CaFe4P12 (space group Im-3)
functional: r2SCAN
ε′(633 nm): 19
imaginary relative permittivity (2nk) at 633 nm: 4.7